Task: estimate the DFT (PBEsol) result for hexagonal Na<sub>3</sub>Sb (P6<sub>3</sub>/mmc).
Answer: unit cell volume (8 atoms) 232.3 Å³

Task: estimate the DFT (r2SCAN) result for scheelite-type BaMoO4 (I41/a).
Answer: cell volume V 402.5 Å³, number of atoms in the cell 24 and volume per atom 16.77 Å³

Task: estimate the MACE-MPA-0 (machine-learned potential) result for Pt3In7 (Im-3m).
Answer: volume of the conventional unit cell (Z = 4) 881.9 Å³

Task: estimate the TM result for CdMoIr<sub>2</sub> (P4/mmm).
Answer: unit cell volume 61.98 Å³ and number of atoms in the cell 4

Q: What does PET-OMAD-S (machine-learned potential) give for ordered Mg<sub>0.25</sub>Cd<sub>0.75</sub>Se (P-43m)?
A: The unit cell volume (8 atoms) is 221.1 Å³ and the volume per atom is 27.64 Å³.

Task: estimate the PET-OMAD-S (machine-learned potential) result for Sr<sub>2</sub>MgAg (P4mm).
Answer: unit-cell volume 129.2 Å³ and number of formula units Z 1

Q: What does DFT (r2SCAN) give for TiMnH (Pmma)?
A: The cell volume V is 127.4 Å³ and the number of atoms in the cell is 12.

Q: What does PET-OMat-S (machine-learned potential) give for D022 VPd3 (I4/mmm)?
A: The volume of the unit cell (8 atoms) is 116.9 Å³ and the volume per atom is 14.62 Å³.

Q: What does PET-OMAD-S (machine-learned potential) give for TeSe (P6<sub>3</sub>/mmc)?
A: The cell volume V is 101.0 Å³ and the number of formula units Z is 2.

Task: estimate the DFT (r2SCAN) result for USb (Fm-3m).
Answer: volume of the unit cell (8 atoms) 256.7 Å³

Q: What does DFT (r2SCAN) give for MgYCo<sub>4</sub> (F-43m)?
A: The cell volume (Z = 4) is 345.8 Å³ and the volume per atom is 14.41 Å³.

Task: estimate the optB86b-vdW result for SbSeI (Pmn2<sub>1</sub>).
Answer: unit cell volume 204.5 Å³ and number of atoms in the cell 6

Q: What does PET-OMAD-S (machine-learned potential) give for ordered In<sub>0.5</sub>Ga<sub>0.5</sub>P<sub>0.5</sub>Sb<sub>0.5</sub> (P3m1)?
A: The unit cell volume is 107.4 Å³ and the number of atoms in the cell is 4.

Task: estimate the PET-OMat-S (machine-learned potential) result for Cs<sub>2</sub>NaTiBr<sub>6</sub> (Fm-3m).
Answer: unit cell volume (40 atoms) 1387 Å³

Task: estimate the PBE+D3(BJ) result for YZrCl<sub>2</sub> (R3m).
Answer: conventional cell volume (hexagonal axes) 295.2 Å³ and number of formula units Z 3

Task: estimate the DFT-LDA result for ZrMoPCl (Pmm2).
Answer: volume of the unit cell (Z = 1) 65.52 Å³